Calculated properties

La8TiIr24Ga15 (space group No. 35) by r2SCAN => total spin moment 0.00 μB per formula unit
EuNiAl4Si2 (space group No. 123) by r2SCAN => total spin moment 6.90 μB per formula unit
Fe5Zn (space group Cmmm) by HSE06 => total spin moment 14.21 μB per formula unit
CaCo3ZnAl (space group P2/m) by PBEsol (remark: another spin order may be lower) => total spin moment 2.91 μB per formula unit